IrP2O7 (P-1, No. 2), temperature: 600 K
functional: r²SCAN
frequency at 50% cumulative lattice thermal conductivity: 59 cm^-1
frequency at 90% cumulative lattice thermal conductivity: 180 cm^-1

Al3O3(PO4) (R3m, No. 160), temperature: 300 K
functional: r²SCAN
frequency at 50% cumulative lattice thermal conductivity: 103 cm^-1
frequency at 90% cumulative lattice thermal conductivity: 296 cm^-1

Mg14CdZnO16 (P4/mmm, No. 123), temperature: 300 K
functional: r²SCAN
frequency at 50% cumulative lattice thermal conductivity: 65 cm^-1
frequency at 90% cumulative lattice thermal conductivity: 269 cm^-1

vacancy-ordered double perovskite Cs2PtCl6 (Fm-3m), at 300 K
functional: r2SCAN+rVV10
frequency at 50% cumulative lattice thermal conductivity: 32 cm^-1
frequency at 90% cumulative lattice thermal conductivity: 54 cm^-1

orthorhombic ZnGeN2 (Pna21), at 600 K
functional: r²SCAN
frequency at 50% cumulative lattice thermal conductivity: 75 cm^-1
frequency at 90% cumulative lattice thermal conductivity: 145 cm^-1

Ga2(HPO3)3 (P6_3/m, No. 176), temperature: 300 K
functional: r²SCAN
frequency at 50% cumulative lattice thermal conductivity: 49 cm^-1
frequency at 90% cumulative lattice thermal conductivity: 132 cm^-1

Cu2ZnGeTeS3 (Cm), at 300 K
functional: r²SCAN
frequency at 50% cumulative lattice thermal conductivity: 36 cm^-1
frequency at 90% cumulative lattice thermal conductivity: 62 cm^-1

Sr5SnTe6 (C2/m), at 300 K
functional: r2SCAN+rVV10
frequency at 50% cumulative lattice thermal conductivity: 40 cm^-1
frequency at 90% cumulative lattice thermal conductivity: 93 cm^-1

FeCo2B (Pnma, No. 62), temperature: 300 K
functional: r²SCAN
frequency at 50% cumulative lattice thermal conductivity: 99 cm^-1
frequency at 90% cumulative lattice thermal conductivity: 209 cm^-1

Ba2BiInS5 (Cmc2_1, No. 36), temperature: 600 K
functional: r2SCAN+rVV10
frequency at 50% cumulative lattice thermal conductivity: 33 cm^-1
frequency at 90% cumulative lattice thermal conductivity: 98 cm^-1

InSe2O5F (C222_1, No. 20), temperature: 300 K
functional: r²SCAN
frequency at 50% cumulative lattice thermal conductivity: 37 cm^-1
frequency at 90% cumulative lattice thermal conductivity: 76 cm^-1

Ba2PtTiO6 (Fm-3m, No. 225), temperature: 600 K
functional: r²SCAN
frequency at 50% cumulative lattice thermal conductivity: 74 cm^-1
frequency at 90% cumulative lattice thermal conductivity: 243 cm^-1

MgZn3S4 (I-42m, No. 121), temperature: 600 K
functional: r²SCAN
frequency at 50% cumulative lattice thermal conductivity: 47 cm^-1
frequency at 90% cumulative lattice thermal conductivity: 85 cm^-1

Ca2Mn2O2SeS (Cm, No. 8), temperature: 300 K
functional: r²SCAN
frequency at 50% cumulative lattice thermal conductivity: 51 cm^-1
frequency at 90% cumulative lattice thermal conductivity: 149 cm^-1

Cu2Al2SeS3 (C2, No. 5), temperature: 300 K
functional: r²SCAN
frequency at 50% cumulative lattice thermal conductivity: 35 cm^-1
frequency at 90% cumulative lattice thermal conductivity: 64 cm^-1

Pt(SO4)2 (C2/m, No. 12), temperature: 600 K
functional: r2SCAN+rVV10
frequency at 90% cumulative lattice thermal conductivity: 326 cm^-1

Cu2FeAsO6 (P1, No. 1), temperature: 300 K
functional: r2SCAN+U
frequency at 50% cumulative lattice thermal conductivity: 78 cm^-1
frequency at 90% cumulative lattice thermal conductivity: 195 cm^-1

AgBSe2 (P-1, No. 2), temperature: 300 K
functional: r2SCAN+rVV10
frequency at 50% cumulative lattice thermal conductivity: 22 cm^-1
frequency at 90% cumulative lattice thermal conductivity: 71 cm^-1

Cu2CdGeSe4 (Pmn2_1, No. 31), temperature: 300 K
functional: r²SCAN
frequency at 50% cumulative lattice thermal conductivity: 27 cm^-1
frequency at 90% cumulative lattice thermal conductivity: 65 cm^-1

Ca5As4 (Cmce, No. 64), temperature: 300 K
functional: r2SCAN+rVV10
frequency at 50% cumulative lattice thermal conductivity: 48 cm^-1
frequency at 90% cumulative lattice thermal conductivity: 139 cm^-1

BaSrMgSbP (Cmc21), at 300 K
functional: r2SCAN+rVV10
frequency at 50% cumulative lattice thermal conductivity: 40 cm^-1
frequency at 90% cumulative lattice thermal conductivity: 125 cm^-1

NiPt(BO3)2 (R-3, No. 148), temperature: 600 K
functional: r2SCAN+U
frequency at 50% cumulative lattice thermal conductivity: 96 cm^-1
frequency at 90% cumulative lattice thermal conductivity: 184 cm^-1

Y2CoTiO6 (P2_1/c, No. 14), temperature: 300 K
functional: r2SCAN+U
frequency at 50% cumulative lattice thermal conductivity: 63 cm^-1
frequency at 90% cumulative lattice thermal conductivity: 204 cm^-1

CsErCdTe3 (Cmcm, No. 63), temperature: 300 K
functional: r2SCAN+rVV10
frequency at 50% cumulative lattice thermal conductivity: 31 cm^-1
frequency at 90% cumulative lattice thermal conductivity: 77 cm^-1

Al2O3 (C2/m, No. 12), temperature: 600 K
functional: r²SCAN
frequency at 50% cumulative lattice thermal conductivity: 109 cm^-1
frequency at 90% cumulative lattice thermal conductivity: 478 cm^-1

Cu2MnSnTe3S (Cm, No. 8), temperature: 300 K
functional: r2SCAN+rVV10
frequency at 50% cumulative lattice thermal conductivity: 30 cm^-1
frequency at 90% cumulative lattice thermal conductivity: 63 cm^-1

Cu2NiO3 (Pmmn), at 300 K
functional: r2SCAN+U
frequency at 50% cumulative lattice thermal conductivity: 57 cm^-1
frequency at 90% cumulative lattice thermal conductivity: 201 cm^-1

CaGeO3 (C2/c, No. 15), temperature: 300 K
functional: r²SCAN
frequency at 50% cumulative lattice thermal conductivity: 70 cm^-1
frequency at 90% cumulative lattice thermal conductivity: 237 cm^-1

SrMnSi2O6 (C2/c), at 300 K
functional: r2SCAN+U
frequency at 50% cumulative lattice thermal conductivity: 84 cm^-1
frequency at 90% cumulative lattice thermal conductivity: 410 cm^-1

LaSnSbO6 (P312, No. 149), temperature: 600 K
functional: r²SCAN
frequency at 50% cumulative lattice thermal conductivity: 70 cm^-1
frequency at 90% cumulative lattice thermal conductivity: 254 cm^-1

CsCl-type RuSi (Pm-3m), at 600 K
functional: r²SCAN
frequency at 50% cumulative lattice thermal conductivity: 163 cm^-1
frequency at 90% cumulative lattice thermal conductivity: 245 cm^-1

ZnSnF6 (R-3, No. 148), temperature: 300 K
functional: r²SCAN
frequency at 50% cumulative lattice thermal conductivity: 60 cm^-1
frequency at 90% cumulative lattice thermal conductivity: 139 cm^-1